Computed values

1. cubic F6MgSi (space group Fm-3m): GGA-PBEsol cell volume V 395.1 Å³, number of formula units Z 4
2. monoclinic GaLaO2 (space group P21/m): r²SCAN conventional cell volume 141.4 Å³, number of atoms in the cell 8
3. tetragonal NO5V (space group P4/nmm): PET-OMat-S+D3(BJ) (machine-learned potential) volume of the unit cell 149.2 Å³, number of atoms in the cell 14
4. orthorhombic As (space group Cmce): PBE+D3(BJ) volume of the unit cell 173.2 Å³, number of atoms in the cell 8
5. cubic GaLi3 (space group Fm-3m): r2SCAN-L unit-cell volume 248.0 Å³, number of formula units Z 4
6. tetragonal Hf3P4ScTi4 (space group I4mm): GGA-PBEsol unit cell volume 376.5 Å³, number of formula units Z 2
7. Zr3As2Se (space group Immm): r²SCAN unit-cell volume (12 atoms) 247.3 Å³, volume per atom 20.61 Å³
8. V6AlGa (space group Pm-3): GGA-PBEsol unit-cell volume 106.2 Å³, number of formula units Z 1